Simulation summary

SG4 run on Ag2GaAlO4 (Pmma) (remark: doubtful) finished: hole eff. mass (directional harmonic avg.) = 1.565 m0